Simulation summary

Crystal	Space group	Functional	Result
ZrRhIn	P-62m, #189	DFT (r2SCAN)	r2SCAN logarithmically averaged phonon energy ħω_log 8.4 meV; clean-limit London penetration depth (r2SCAN) 109 nm; clean-limit coherence length (r2SCAN) 27 nm; r2SCAN superconducting gap anisotropy on the Fermi surface 54 %; λ$_{ep}$⟨(ħω)²⟩ with the r²SCAN functional 158 meV²
C14 Laves phase ScRe$_{2}$	-	DFT (r2SCAN)	r2SCAN logarithmically averaged phonon energy ħω_log 16.8 meV; clean-limit London penetration depth (r2SCAN) 59 nm; clean-limit coherence length (r2SCAN) 107 nm; r2SCAN superconducting gap anisotropy on the Fermi surface 71 %; λ$_{ep}$⟨(ħω)²⟩ with the r²SCAN functional 214 meV²; thermodynamic critical field H$_{c}$ at 0 K 41 mT